First-principles data

SeTeY2 (#99) by r2SCAN → ρ0λ within the basal plane 15.49 10⁻¹⁶ Ω m², out-of-plane (c-axis) ρλ product 36.38 10⁻¹⁶ Ω m²